Calculated properties

Task: estimate the DFT (r2SCAN) result for the ordered W0.5Mo0.5 (100) surface in Fd-3m (top layer WMo, then WMo).
Answer: direction-averaged surface stress (tensile positive) 2.6 N/m

Q: What does hybrid DFT (HSE06) give for ScTiTa2O8 in P2 (at the lattice parameters of LuScTa2O8)?
A: The net spin moment is 0.1 μB/atom.

Q: What does DFT (PBEsol) give for CuPdAu2Ni2Sn4 in P3m1 (2 + 2 superlattice)?
A: The atomic volume is 18 Å³/atom.

Task: estimate the r²SCAN + SOC result for diyttrium tritelluride (Y2Te3) in P-1.
Answer: spin splitting ΔEVB 0.00 meV, VB spin-splitting coefficient α 0.00 eV Å, conduction-electron spin splitting 0.00 meV and spin-splitting strength α in the conduction band 0.00 eV Å

Task: estimate the r²SCAN with HSE06 band edges result for an O vacancy in alpha-lanthanum metaborate (8f position, fractional coordinates 0.11, 0.11, 0.72, synthesis conditions most favouring the defect) (remark: further charges may be stable).
Answer: formation energy (EF = Eg/2) 1.62 eV

Task: estimate the r²SCAN with HSE06 band edges result for a Sr substitutional on Rb in RbBaScSi3O9 in P21/c (remark: further charges may be stable).
Answer: unpaired-electron count n_unp at a net charge of +1 0.00 and unpaired-electron count n_unp at a net charge of 0 1

Q: What does DFT (r2SCAN) give for Rb2Cu3HgF12 in C2/m?
A: The computed band gap is 0.0 eV.

Q: What does DFT (r2SCAN) give for ZrIr in P21/m?
A: The zirconium electric field gradient (Vzz) is 4.74 ×10²¹ V/m², the quadrupole asymmetry parameter for zirconium is 0.56, the size of the Zr NMR quadrupolar coupling CQ is 20.2 MHz and the highest pure quadrupole resonance frequency of zirconium is 5.74 MHz.

Q: What does DFT (r2SCAN) give for Au2SnBi in Pm?
A: The bulk resistivity times mean free path along the axis where the product is largest is 11.6 ×10⁻¹⁶ Ω m².

Task: estimate the r²SCAN+rVV10 result for a neutral Ga vacancy in Cu2GaAlSe2S2 in C2.
Answer: change in net magnetic moment per vacancy 1.84 Bohr magnetons

Q: What does hybrid DFT (HSE06) give for strontium hexagallate (SrGa12O19) in P63mc?
A: The atomic volume is 10 Å³/atom.

Task: estimate the DFT (r2SCAN) result for Ca3Pd7Cu2 in R-3m.
Answer: Ca 3d partial density of states at the Fermi level per eV per Ca atom 0.12, Pd 4d partial density of states at the Fermi level per eV per Pd atom 0.35 and Cu 3d partial density of states at the Fermi level per eV per Cu atom 0.088

Q: What does HSE06 + SOC give for hole carriers in zincblende zinc monoselenide in F-43m?
A: The 900 K Seebeck coefficient when doped to 1e+18 carriers per cubic centimeter is 663 μV K⁻¹, the 900 K Seebeck coefficient when doped to 1e+19 carriers per cubic centimeter is 466 μV K⁻¹, the 900 K Seebeck coefficient when doped to 1e+20 carriers per cubic centimeter is 274 μV K⁻¹ and the 900 K Seebeck coefficient when doped to 1e+21 carriers per cubic centimeter is 125 μV K⁻¹.

Task: estimate the DFT (r2SCAN) result for NaSeO4 in P-1.
Answer: formation energy -1.0 eV atom⁻¹

Task: estimate the DFT (r2SCAN) result for ordered BaMg0.5Zn0.5 in Fm-3m.
Answer: formation energy -0.1 eV atom⁻¹

Task: estimate the r²SCAN + SOC result for ordered Mg0.5Hg0.5S in P-4m2.
Answer: spin splitting ΔEVB 12 meV, VB spin-splitting coefficient α 0.21 eV Å, conduction-electron spin splitting 0.00 meV and spin-splitting strength α in the conduction band 0.10 eV Å